PdInSn in P42/mmc
functional: PET-MAD-S 1.6 (machine-learned potential)
volume of the conventional unit cell: 132.5 Å³
number of formula units Z: 2

tetragonal Gd2O3 in P-4m2
functional: PET-OMat-S (machine-learned potential)
volume of the conventional unit cell: 83.04 Å³
number of formula units Z: 1
volume per atom: 16.61 Å³

tetragonal PtCu8 in I4/mmm
functional: GFN1-xTB (tight binding)
volume of the conventional unit cell (18 atoms): 254.7 Å³
volume per atom: 14.15 Å³

Tl4SnSe4 in P21/c
functional: r²SCAN+rVV10
volume of the conventional unit cell: 1103 Å³
number of formula units Z: 4